* Mn2PbP2 (space group P63/mmc): rev-vdW-DF2 (remark: another spin order may be lower) magnetic moment 4.31 μB per formula unit
* LiVNbO₄ (space group P4₃22): r2SCAN meta-GGA (remark: not the ground state) magnetic moment 3.00 μB per formula unit
* Mo₂ReTc (space group P4₂/mmc): r2SCAN meta-GGA magnetic moment per formula unit 0.00 μB
* Cu₂CdSiS₄ (space group I4̄2m): r2SCAN+rVV10 net magnetic moment 0.00 μB/formula unit
* Lu4GeSe3 (space group I4/mmm): r2SCAN meta-GGA net moment 0.00 μB/formula unit
* Rb3NaV2Br9 (space group C2/m): r2SCAN+U+rVV10 net magnetic moment 0.00 μB/formula unit
* NaV₄O₁₀ (space group C2/m): r2SCAN meta-GGA (remark: another spin order may be lower) magnetic moment per formula unit 0.99 μB
* Li₅CuO₄ (space group P1̄): r2SCAN meta-GGA total magnetic moment 0.00 μB per formula unit